Computed values

Crystal; Space group; Case; Theory; Formation energy with Fermi level in mid gap [eV]
CdZn7Se8; F-43m; Li on Cd's site, in the growth that favours it most; r2SCAN with HSE06 band edges; -0.10
3R-moly disulfide; -; N_{S}, 3a site at x = 0, y = 0, z = 0.25, growth conditions giving the lowest defect formation energy; r2SCAN+rVV10 with HSE06 band edges; 1.09
InGa7As8; F-43m; In on Ga's site, site 4b at 0.5 0.5 0.5, in the growth that favours it most; r2SCAN with HSE06 band edges; 0.04
Ga2InSb3; Cc, no. 9; Mg_{Ga}, 4a site at x = 0.5, y = 0.25, z = 1.0, growth conditions giving the lowest defect formation energy; r2SCAN+rVV10 with HSE06 band edges; 0.35